r2SCAN+rVV10 predicts that the rubidium lanthanum neptunium sulfide Rb<sub>4</sub>LaNp<sub>3</sub>S<sub>8</sub> (No. 166) has a ΔE<sub>hull</sub> of 0.0 meV atom⁻¹, a cohesive energy (E<sub>coh</sub>) of 4.92 eV atom⁻¹, a density ρ of 5.17 g/cm^3 and a ΔE<sub>f</sub> with SOC of -1.955 eV atom⁻¹. r2SCAN shifted to the HSE06 gap gives Na<sub>4</sub>Sn<sub>4</sub>(C<sub>2</sub>O<sub>4</sub>)<sub>3</sub>F<sub>6</sub> (No. 2) a direct optical absorption onset E<sub>onset</sub> at 1 μm⁻¹ of 3.50 eV, a calculated offset of the absorption onset above the band gap of 0.15 eV, a direct absorption coefficient at 589 nm of 0.00 per μm and a η<sub>max</sub> of an ideal 0.5 μm thick solar cell (direct transitions only) of 1.3 %. hybrid DFT (HSE06) gives Mg<sub>3</sub>S<sub>2</sub>Se (No. 115) an electron effective mass m* of 0.24 mₑ. hybrid DFT (HSE06) gives the lanthanum vanadium oxide LaV<sub>3</sub>O<sub>9</sub> (No. 11) a calculated E<sub>g</sub> of 4.20 eV. r2SCAN+D3(BJ) predicts that the magnesium cadmium tin oxide Mg<sub>2</sub>CdSn<sub>3</sub>O<sub>6</sub> (No. 8) has a mean atomic volume of 17.2 Å3/atom. r2SCAN+rVV10 predicts that the barium silver tin telluride BaAg<sub>2</sub>SnTe<sub>4</sub> (No. 23) has an optical reflectivity R at 450 nm of 32 %, an optical reflectivity R at 550 nm of 37 %, an optical reflectivity R at 633 nm of 33 % and an optical reflectivity R at 650 nm of 33 %. r2SCAN+U shifted to the HSE06 gap predicts that CeMn(PO₄)₂ (P3̄m1, trigonal) has a calculated offset of the absorption onset above the band gap of 0.04 eV, a direct optical absorption onset E<sub>onset</sub> at 10 μm⁻¹ of 1.20 eV, a direct absorption coefficient at 589 nm of 0.00 per μm and a η<sub>max</sub> of an ideal 0.5 μm thick solar cell (direct transitions only) of 26.8 %. DFT (r2SCAN) predicts that rock-salt MnO (Fm-3m) has a T<sub>N</sub> of 138 K, a magnetic transition temperature from mean-field theory (MFT) of 211 K and a θ<sub>CW</sub> of -582 K. When MnO (Fm-3m) is measured, the Néel temperature is 122 K (bulk) and the Curie-Weiss temperature is -610 K (fcc).